Simulation summary

compound & symmetry & functional & result \\
\hline
ordered Mo0.5W0.5N2 & P-6m2 & CHGNet 0.3.0 (machine-learned potential) & unit-cell volume (12 atoms) 116.5 Å³ \\
ZrW & Cmmm & EAM (force field) & cell volume (4 atoms) 74.15 Å³ \\
Hf4InC2Sb & P-6m2 & DFT-r2SCAN & unit-cell volume (Z = 1) 139.6 Å³; volume per atom 17.45 Å³ \\
ordered In0.5Ga0.25Al0.25P & R3m & PET-OMAD-S+D3(BJ) (machine-learned potential) & cell volume (hexagonal axes, 24 atoms) 531.8 Å³ \\
Hf3IrAu2Al3 & P-62m & PET-OMAD-S (machine-learned potential) & cell volume (Z = 1) 157.6 Å³; volume per atom 17.51 Å³ \\
Hg5I2 & C2/m & DFT-r2SCAN & unit cell volume 467.6 Å³; number of atoms in the cell 14 \\
SiIn & F-43m & DFT (LDA) & unit cell volume (Z = 4) 210.2 Å³ \\
Cs2CdSn3Se8 & P2_12_12_1 & DFT-PBE & unit-cell volume (Z = 4) 2117 Å³ \\
ThZr3Bi & I4/mmm & r²SCAN+rVV10 & unit-cell volume (Z = 4) 527.4 Å³ \\
Ta5VC6 & P-3m1 & PET-OMat-S (machine-learned potential) & cell volume (Z = 1) 130.6 Å³; volume per atom 10.88 Å³ \\
InAl2BAs4 & P3m1 & DFT-r2SCAN & unit-cell volume (8 atoms) 175.8 Å³ \\
In3BN2P2 & P-4m2 & PET-OMAD-S (machine-learned potential) & volume of the unit cell 132.3 Å³; number of atoms in the cell 8 \\
Rb2InBiI6 & R3 & DFT-HSE06 & cell volume (hexagonal axes) 1490 Å³; number of formula units Z 3; volume per atom 49.67 Å³ \\
Ba2Mg2SeS3 & Pmm2 & r²SCAN+D3(BJ)-ATM & cell volume 207.1 Å³; number of formula units Z 1 \\
InAl2 & P-3m1 & DFT-r2SCAN & unit cell volume (Z = 1) 58.39 Å³ \\
C2H6Cl5TaTe & Cmc2_1 & r²SCAN+rVV10 & volume of the unit cell 1038 Å³; number of atoms in the cell 60 \\